Calculated properties

| Formula | Space group | Functional | Result |
|---|---|---|---|
| Be3Al2C3 | R-3m | r2SCAN meta-GGA | unit cell volume (hexagonal axes) 424.8 Å³; number of formula units Z 6 |
| tetragonal LaPdP | I41md | PET-OMat-S (machine-learned potential) | unit cell volume 256.3 Å³; number of atoms in the cell 12; volume per atom 21.36 Å³ |
| monoclinic Ba4AgP | P2/m | r2SCAN meta-GGA | unit cell volume (Z = 1) 307.0 Å³ |
| tetragonal Mg3TaPd4 | P4/mmm | DFT (PBEsol) | unit cell volume (Z = 1) 124.3 Å³ |
| tetragonal RuNiSi4 | P4/mmm | DFT (PBEsol) | unit cell volume 83.28 Å³; number of formula units Z 1 |
| trigonal ScTiTa2CN3 | P3m1 | r2SCAN meta-GGA | unit cell volume 84.08 Å³; number of formula units Z 1; volume per atom 10.51 Å³ |
| triclinic In4NPAs2 | P1 | DFT (PBE) | unit cell volume (16 atoms) 398.3 Å³ |
| tetragonal GaAl6As7 | I-4m2 | DFT-LDA | unit cell volume (28 atoms) 628.4 Å³ |